According to r2SCAN meta-GGA, cubic perovskite lithium barium hydride has a mean energy of the longitudinal polar phonons of 117 meV.

At the r²SCAN+rVV10 level, BiI2Cl in C2/m, #12 shows a mean energy of the longitudinal polar phonons of 19 meV and a static permittivity behind the polarons of 37.4.